Simulation summary

Formula  Space group  Theory  Mean Bader basin volume (Rb) [Å³]  Mean Bader basin volume (Na) [Å³]  Mean Bader basin volume (Cu) [Å³]  Mean Bader basin volume (As) [Å³]
As2 Cu2 Na3 Rb1  #6  DFT-r2SCAN  26.7  11.0  22.2  42.1